DFT results

At the r²SCAN level, Cu2In2SO3 (Cm, no. 8) shows a conventional cell volume (16 atoms) of 234.9 Å³.
At the HSEsol level, Mg6Ir2Rh (P-3m1) shows a conventional cell volume (9 atoms) of 143.7 Å³.
According to EAM (force field), Ti5Ta (Cmmm, no. 65) has a conventional cell volume (Z = 2) of 214.2 Å³ and a volume per atom of 17.85 Å³.
According to PBEsol, FeMoB2 (Amm2) has a conventional cell volume of 72.92 Å³ and a number of atoms in the cell of 8.
According to r²SCAN, Ta4MoMn (P4/mmm, no. 123) has a conventional cell volume of 97.80 Å³ and a number of formula units Z of 1.
At the r²SCAN level, L12 Ni3Fe (Pm-3m, no. 221) shows a conventional cell volume of 43.39 Å³, a number of atoms in the cell of 4 and a volume per atom of 10.85 Å³.
At the PBE level, Ti2CN (R-3m, no. 166) shows a conventional cell volume (hexagonal axes, 12 atoms) of 118.7 Å³.
At the r²SCAN level, Eu2Co4AsP3 (Amm2) (remark: doubtful: it relaxed to a cell whose proportions differ from the given one's by over 8%) shows a conventional cell volume of 315.0 Å³ and a number of atoms in the cell of 20.
At the PBEsol level, CsK2AsO4 (I-42m, no. 121) shows a conventional cell volume (Z = 2) of 318.4 Å³ and a volume per atom of 19.90 Å³.
At the HSE06 level, Pb5Si2C (P3m1) shows a conventional cell volume of 220.8 Å³ and a number of formula units Z of 1.
According to r²SCAN, YMn2Ga4 (I4/mmm, no. 139) has a conventional cell volume of 232.7 Å³ and a number of formula units Z of 2.
At the LDA level, Ta2VN3 (P-6, no. 174) shows a conventional cell volume of 62.04 Å³ and a number of atoms in the cell of 6.
According to HSE03, Y3ScGeBiS2 (Pm, no. 6) has a conventional cell volume of 191.1 Å³ and a number of formula units Z of 1.
According to r²SCAN, TlGeSe3 (Cc, no. 9) has a conventional cell volume of 1206 Å³ and a number of atoms in the cell of 40.
At the HSE06 level, CsC2N2Br (R-3m, no. 166) shows a conventional cell volume (hexagonal axes, Z = 3) of 624.8 Å³.
At the PBE level, HfNbSe4 (P-4m2, no. 115) shows a conventional cell volume (6 atoms) of 137.2 Å³.